DFT results

AuAg4Zn4 (I4/mmm) by MACE-MPA-0 (machine-learned potential) (remark: doubtful: it relaxed to a cell whose proportions differ from the given one's by over 8%) → conventional cell volume 295.0 Å³, number of formula units Z 2
HgGa4P4Se (R3m) by DFT (r2SCAN) → conventional cell volume (hexagonal axes) 650.4 Å³, number of atoms in the cell 30